Calculated properties

Compound & Space group & Case & Method & Remark & Result \\
\hline
Ni$_5$V & C2/m, no. 12 & uniaxial [001] strain of +1% & MEAM (force field) & - & lowest zone-center optical phonon frequency (negative if imaginary) 160.0 cm⁻¹ \\
Ga$_4$In$_3$PtSr$_2$ & P$\bar{4}$m2, no. 115 & - & GGA-PBEsol & - & lowest zone-center optical phonon frequency (negative if imaginary) -33.65 cm⁻¹ \\
Ni$_5$Sn & C2/m, no. 12 & - & PET-OMat-S (machine-learned potential) & - & lowest zone-center optical phonon frequency (negative if imaginary) 110.7 cm⁻¹ \\
AlCu$_2$InS$_4$ & I$\bar{4}$2m, no. 121 & - & PET-OMat-S (machine-learned potential) & - & lowest zone-center optical phonon frequency (negative if imaginary) 69.41 cm⁻¹ \\
Ge$_2$PbSn & Pmc2$_1$, no. 26 & - & GGA-PBEsol & - & lowest zone-center optical phonon frequency (negative if imaginary) 24.59 cm⁻¹ \\
AuPtRuV & Pmmm, no. 47 & -3% isotropic strain within the (100) plane & r2SCAN meta-GGA & doubtful & lowest zone-center optical phonon frequency (negative if imaginary) 96.21 cm⁻¹ \\
Ni$_4$O$_8$SiSn & F$\bar{4}$3m, no. 216 & at 4 GPa & GGA-PBEsol & - & lowest zone-center optical phonon frequency (negative if imaginary) 139.4 cm⁻¹ \\
AgAlIrNb & F$\bar{4}$3m, no. 216 & - & GGA-PBEsol & - & lowest zone-center optical phonon frequency (negative if imaginary) 97.39 cm⁻¹ \\
NTa$_8$ & P4$_2$/mnm, no. 136 & - & GGA-PBEsol & - & lowest zone-center optical phonon frequency (negative if imaginary) 61.68 cm⁻¹ \\
Co2Sn3 & P63/mmc & - & PET-OMat-S (machine-learned potential) & - & lowest zone-center optical phonon frequency (negative if imaginary) 66.75 cm⁻¹ \\
CaGaIrMg & R3m, no. 160 & - & PET-OMAD-S (machine-learned potential) & - & lowest zone-center optical phonon frequency (negative if imaginary) 97.13 cm⁻¹ \\
Fe$_2$Ni$_3$Pd & P4/mmm, no. 123 & - & SevenNet-l3i5 (machine-learned potential) & - & lowest zone-center optical phonon frequency (negative if imaginary) 85.63 cm⁻¹ \\
AlZn$_3$ & R$\bar{3}$m, no. 166 & -3% isotropic strain within the (0001) plane & GGA-PBEsol & - & lowest zone-center optical phonon frequency (negative if imaginary) 101.1 cm⁻¹ \\
PdPt$_5$ & Cmmm, no. 65 & - & EAM (force field) & - & lowest zone-center optical phonon frequency (negative if imaginary) 88.22 cm⁻¹ \\
GeHfIrLi & F$\bar{4}$3m, no. 216 & under +4.5% shear between [001] and [110] & GGA-PBEsol & - & lowest zone-center optical phonon frequency (negative if imaginary) 151.0 cm⁻¹; average high-frequency dielectric constant 16.97; static refractive index n(0) averaged over directions 4.120 \\
N$_6$Zn & P2$_1$/c, no. 14 & +2% isotropic strain within the (001) plane & rVV10 & - & lowest zone-center optical phonon frequency (negative if imaginary) 27.65 cm⁻¹ \\
LaZrCo2Pb2 & P-3m1 & - & HSEsol & - & lowest zone-center optical phonon frequency (negative if imaginary) 93.96 cm⁻¹ \\
AgInPdPt & Pmmm, no. 47 & - & PET-OMAD-S (machine-learned potential) & - & lowest zone-center optical phonon frequency (negative if imaginary) 94.02 cm⁻¹ \\
AgSeO4 & P-1 & on the lattice of AgSO4 & GGA-PBEsol & - & lowest zone-center optical phonon frequency (negative if imaginary) 63.97 cm⁻¹ \\
Ga$_2$InN$_2$Sb & Cm, no. 8 & - & MACE-MPA-0 (machine-learned potential) & - & lowest zone-center optical phonon frequency (negative if imaginary) 31.23 cm⁻¹ \\
AlAs$_6$In$_6$Sb & R3m, no. 160 & at 4 GPa & GAM & - & lowest zone-center optical phonon frequency (negative if imaginary) 21.32 cm⁻¹ \\
GaV & Cmcm, no. 63 & -0.75% isotropic strain within the (001) plane & CHGNet 0.3.0 (machine-learned potential) & - & lowest zone-center optical phonon frequency (negative if imaginary) 52.80 cm⁻¹ \\
AuCaY$_2$Zn$_2$ & I4mm, no. 107 & - & MACE-MPA-0 (machine-learned potential) & - & lowest zone-center optical phonon frequency (negative if imaginary) 31.09 cm⁻¹ \\
Li$_2$S$_3$Si & Cc, no. 9 & - & r2SCAN meta-GGA & - & lowest zone-center optical phonon frequency (negative if imaginary) 99.39 cm⁻¹; average high-frequency dielectric constant 4.048; static refractive index n(0) averaged over directions 2.012 \\
GeBi2SeTe3 & R3m & - & BEEF-vdW & - & lowest zone-center optical phonon frequency (negative if imaginary) 28.77 cm⁻¹ \\
Al$_2$CaMg$_4$Sn$_2$Sr & Amm2, no. 38 & - & PET-MAD-S 1.6 (machine-learned potential) & - & lowest zone-center optical phonon frequency (negative if imaginary) 75.94 cm⁻¹ \\
Ba$_3$O$_9$Sc$_2$W & P$\bar{3}$m1, no. 164 & - & PET-OMat-S+D3(BJ) (machine-learned potential) & - & lowest zone-center optical phonon frequency (negative if imaginary) 96.68 cm⁻¹; lattice thermal conductivity at 300 K, averaged over x, y and z 5.170 W/m·K; in-plane (⊥ c) lattice thermal conductivity at 300 K 5.071 W/m·K; κ$_{ph}$ ∥ c at 300 K 5.366 W/m·K; mean κ$_{lat}$ of the monoisotopic crystal at T = 300 K 5.185 W/m·K \\
Co$_2$LaSi$_2$Zr & P$\bar{3}$m1, no. 164 & -2% isotropic strain within the (0001) plane & r2SCAN meta-GGA & - & lowest zone-center optical phonon frequency (negative if imaginary) 71.72 cm⁻¹ \\
ordered Sr$_{0.75}$Ca$_{0.25}$Se$_2$ & P2, no. 3 & uniaxial [001] strain of +1.6% & HSE06 hybrid DFT & - & lowest zone-center optical phonon frequency (negative if imaginary) 52.48 cm⁻¹ \\
CaHfNa$_2$Te$_4$ & P2/m, no. 10 & - & GGA-PBEsol & - & lowest zone-center optical phonon frequency (negative if imaginary) 31.23 cm⁻¹ \\
HgBiOSe & C2 & - & GGA-PBEsol & - & lowest zone-center optical phonon frequency (negative if imaginary) 22.46 cm⁻¹; average high-frequency dielectric constant 12.25; static refractive index n(0) averaged over directions 3.501 \\
RbPtO6I & P312 & +0.8% biaxial strain in the (11-20) plane & GGA-PBEsol & - & lowest zone-center optical phonon frequency (negative if imaginary) 63.23 cm⁻¹; average high-frequency dielectric constant 4.154; static refractive index n(0) averaged over directions 2.038 \\